Computed values

Calculations on Ba7SbSe5 in No. 63 with r²SCAN+rVV10 yield an energy above the convex hull of 28 meV atom⁻¹, a cohesive energy of 4.53 eV/atom, a Fermi-level density of states of 0.13 per eV per atom, an unenhanced Sommerfeld coefficient γ of 4.0 mJ/(mol K²), a crystal density of 4.90 g/cc and a spin-orbit-corrected formation energy per atom of -2.073 eV/atom.